Simulation summary

| Crystal | Symmetry | Theory | Result |
|---|---|---|---|
| sodium | #229 | BEEF-vdW | cell volume (2 atoms) 73.82 Å³ |
| ScCu2Zn | #225 | DFT (PBEsol) | unit-cell volume 226.7 Å³; number of formula units Z 4 |